First-principles data

triclinic Ag$_3$As$_2$O$_8$ in P$\bar{1}$, no. 2 | PBEsol+D3(BJ) | DOS near E$_F$ (about ±0.4 eV) 0.334 states/eV per atom
15R-ZnS in R3m, -4.5% uniaxial strain along [1-100], other dimensions held | DFT (PBEsol) | calculated energy gap 2.15 eV [measured: unstrained ZnS (phase not stated): band gap 3.68 eV (300 K)]
L10 NiPt in P4/mmm | HSE06 hybrid DFT | lowest zone-centre optic mode frequency (negative when imaginary) 165.4 cm^-1
monoclinic CoAgRbBr$_5$ in C2/c, no. 15 | HSE06 hybrid DFT | magnitude of the largest Co magnetic moment within atomic spheres 2.61 μ_B | magnitude of the largest Ag magnetic moment within atomic spheres 0.26 μ_B | magnitude of the largest Br magnetic moment within atomic spheres 0.11 μ_B
fluorite-type Sn$_2$Pt (110), film 11.4 angstroms in thickness | r²SCAN+SOC | surface energy γ 0.66 J/m^2
cubic CdMg$_3$Te$_4$ in P$\bar{4}$3m, no. 215 | r²SCAN+rVV10 and r²SCAN | position of the strongest infrared absorption band 244 cm^-1 | integrated IR intensity (strongest peak) 1391 km/mol | ΣI_IR 1802 km/mol | largest ω$_{LO}$ among the polar modes 287 cm^-1
CuPd(110) on LiGaO2(100) (β-NaFeO2 structure) | r²SCAN+rVV10 | equilibrium interface separation d$_{eq}$ 2.04 Å
monoclinic Ag$_2$NiBa$_6$ in P2$_1$/c, no. 14 | r2SCAN meta-GGA | magnetization M 0.07 μ_B/atom